DFT results

monoclinic Sc5Se7 (C2/m)
functional: r²SCAN
N(EF): 0.23 per eV per atom

tetragonal Sn4AuIr3Sr2 (P-4m2)
functional: r²SCAN
N(EF): 0.61 per eV per atom

orthorhombic Ni3Ca2 (Cmce)
functional: r²SCAN
N(EF): 0.49 per eV per atom

cubic Al4Cu4Sr3 (I-43m)
functional: r²SCAN
N(EF): 0.97 per eV per atom

NiRh4IrGa2 (P4/mmm)
functional: r²SCAN
N(EF): 0.67 per eV per atom

orthorhombic InRaP (Pnma)
functional: r²SCAN+rVV10
N(EF): 0.034 per eV per atom

PtSn (Pnma)
functional: r²SCAN
N(EF): 0.22 per eV per atom

tetragonal IrNi3Ca2As4 (P-4m2)
functional: r²SCAN
N(EF): 0.53 per eV per atom